Computed values

Ir2CoSi (Cmcm) / r2SCAN / colour CIELAB (L*) 77 / colour CIELAB (a*) 0.00 / colour CIELAB (b*) 1 / colour CIELAB (C*) 1
amorphous HfO2–ZrO2–Al2O3 (73.7 mol% HfO2, 21.1 mol% ZrO2, 5.3 mol% Al2O3) / r2SCAN+rVV10 (remark: a learned potential made the glass) / density 8.247 g/cm³ / Young's modulus 155.435 GPa / mean coordination of the cations 6.288 / mean bond length 2.091 Å / formation energy -3.680 eV/atom